First-principles data

Task: estimate the r²SCAN+rVV10 result for Bi<sub>2</sub>SrBaLi<sub>2</sub> [No. 187].
Answer: unit cell volume 372.2 Å³, number of formula units Z 2 and volume per atom 31.02 Å³